Simulation summary

## V2WRh (P4/mmm)
rVV10 results
remark: doubtful: it includes the strain energy of another functional's geometry
formation energy from the elements: -0.16 eV per atom

## Cd4SnS5 (I4/mmm)
DFT-PBEsol results
lowest q = 0 optical phonon frequency ν_opt (minus sign if imaginary): 40.26 cm⁻¹

## Pd4Cu3Ge2 (C2/m)
DFT-r2SCAN results
average Bader charge of Pd: -0.33 e
average Bader charge of Cu: 0.19 e
average Bader charge of Ge: 0.38 e

## AgRhS2 (R-3m)
DFT-r2SCAN results
ab-plane effective electron mass: 0.34 m0
electron effective mass along the c axis: 0.28 m0

## ZnVP2O7(1 1 0) surface (P21/c), O-terminated, with O and ZnVO5 beneath, from the bulk band edges
r2SCAN+U results
valence band maximum below the vacuum level: 4.62 eV

## Au6Ge2Sb (C2/m)
DFT-r2SCAN results
theoretical fundamental gap including spin–orbit effects: 0.00 eV

## KNiV3O9 (P-6c2)
DFT-PBEsol results
crystallographic density Dx: 3.06 g/cm³

## Hg2CdZnS4(1 0 2) surface (I-42m)
r2SCAN+rVV10 results
E_surf: 0.48 J/m^2

## IrSnSe4 (C2/m), -0.8% biaxial strain in the (100) plane
DFT-r2SCAN results
average DOS within approximately ±0.2 eV of the Fermi level: 0.625 states/eV per atom

## Na3BP2 (P21/c), interstitial P
DFT-HSE06 results
(+/0) charge transition level above the VBM: 0.45 eV
(+/0) charge transition level below the CBM: 2.16 eV
(0/−) charge transition level above the VBM: 1.20 eV
(0/−) charge transition level below the CBM: 1.40 eV

## Tl2PtBr2Cl4 (I4/mmm)
WC results
theoretical band gap: 0.87 eV

## CrP4 (Cc)
DFT-r2SCAN results
remark: metallic, and in good metals electrons carry most of the heat
K/G: 1.08
vl: 7.60 km s⁻¹
sound velocity vT (shear mode): 4.89 km s⁻¹
Debye sound velocity vD: 5.37 km s⁻¹
T_Debye: 639 K
κL,min: 1.5 W/m-K

## Mg4Te3Se (P-4m2), electrons
r2SCAN + SOC results
highest power factor normalised by the relaxation time at 600 K with a Seebeck coefficient of magnitude no less than 100 microvolts per K: 5.7 ×10¹⁰ W/(m K² s)
highest power factor normalised by the relaxation time at 900 K with a Seebeck coefficient of magnitude no less than 100 microvolts per K: 17 ×10¹⁰ W/(m K² s)

## Sr2InUS6 (R3)
r2SCAN+rVV10 shifted to the HSE06 gap results
theoretical absorption onset energy minus bandgap: 0.55 eV
E_onset (direct absorption, α = 10/μm): 3.45 eV
optical absorption coefficient for vertical transitions at a wavelength of 589 nm: 0.00 per μm
η_max of an ideal 0.5 μm thick solar cell (direct transitions only): 4.3 %

## Na2(NH3)2B12H12 (P-3m1)
r2SCAN+rVV10 results
distance to the convex hull: 50 meV/atom
cohesive energy Ec: 4.17 eV per atom
crystallographic density Dx: 1.19 g/cm³

## glassy Te-Ge-S (28 at.% Ge and 25 at.% S, balance Te)
r2SCAN+rVV10 results
remark: a learned potential made the glass
dens.: 4.634 g/cm³
E: 20.724 GPa
mean coordination number (MCN): 2.573
mean bond length ⟨d⟩: 2.508 angstrom
energy of formation ΔEf: -0.067 eV per atom